LDA gives γ-vanadium dihydride (space group Fm-3m) a unit cell volume of 70.63 Å³ and a number of formula units Z of 4.
PBE predicts that AlBN2 (space group P-4m2) has a unit cell volume of 32.77 Å³ and a number of atoms in the cell of 4.